Simulation summary

At the r2SCAN + spin-orbit coupling level, holes in orthorhombic-I zirconium dioxide shows a highest power factor normalised by the relaxation time at 300 K of 15 ×10¹⁰ W/(m K² s), a highest power factor normalised by the relaxation time at 600 K of 34 ×10¹⁰ W/(m K² s) and a highest power factor normalised by the relaxation time at 900 K of 43 ×10¹⁰ W/(m K² s).
According to HSE06 + spin-orbit coupling, holes in In2SiS3 (space group P-1) has a highest power factor normalised by the relaxation time at 300 K of 10 ×10¹⁰ W/(m K² s), a highest power factor normalised by the relaxation time at 600 K of 27 ×10¹⁰ W/(m K² s) and a highest power factor normalised by the relaxation time at 900 K of 39 ×10¹⁰ W/(m K² s).
At the HSE06 + spin-orbit coupling level, holes in CdIn4As4Se (space group R3m) shows a maximum S²σ/τ at 300 K for abs(S) ≥ 100 μV/K of 2.1 ×10¹⁰ W/(m K² s) and a maximum S²σ/τ at 600 K for abs(S) ≥ 100 μV/K of 8.9 ×10¹⁰ W/(m K² s).
According to HSE06 + spin-orbit coupling, electrons in Ag2HgSiTeS3 (space group Cm) has a maximum S²σ/τ at 300 K for abs(S) ≥ 100 μV/K of 1.8 ×10¹⁰ W/(m K² s), a maximum S²σ/τ at 600 K for abs(S) ≥ 100 μV/K of 5.2 ×10¹⁰ W/(m K² s) and a maximum S²σ/τ at 900 K for abs(S) ≥ 100 μV/K of 22 ×10¹⁰ W/(m K² s).
At the HSE06 + spin-orbit coupling level, holes in Zn2MgF6 (space group P42/mnm) shows a highest power factor normalised by the relaxation time at 300 K of 29 ×10¹⁰ W/(m K² s), a highest power factor normalised by the relaxation time at 600 K of 43 ×10¹⁰ W/(m K² s) and a highest power factor normalised by the relaxation time at 900 K of 47 ×10¹⁰ W/(m K² s).
According to HSE06 + spin-orbit coupling, holes in Sn3SrSe4 (space group Pm) has a highest power factor normalised by the relaxation time at 300 K of 4.2 ×10¹⁰ W/(m K² s), a highest power factor normalised by the relaxation time at 600 K of 14 ×10¹⁰ W/(m K² s) and a highest power factor normalised by the relaxation time at 900 K of 27 ×10¹⁰ W/(m K² s).
According to HSE06 + spin-orbit coupling, holes in SrGe6N8 (space group Imm2) has a highest power factor normalised by the relaxation time at 300 K of 17 ×10¹⁰ W/(m K² s), a highest power factor normalised by the relaxation time at 600 K of 27 ×10¹⁰ W/(m K² s) and a highest power factor normalised by the relaxation time at 900 K of 30 ×10¹⁰ W/(m K² s).
At the HSE06 + spin-orbit coupling level, electrons in the conduction band of Cd2Ge2AsP3 (space group C2) shows a maximum S²σ/τ at 300 K for abs(S) ≥ 100 μV/K of 1.2 ×10¹⁰ W/(m K² s).